Compound & Symmetry & Theory & Remark & Volume of the conventional unit cell [Å³] & Number of atoms in the cell \\
\hline
Mn3CoNi4 & Cmmm, orthorhombic & MEAM (force field) & doubtful: it relaxed to a cell whose proportions differ from the given one's by over 8% & 184.0 & 16 \\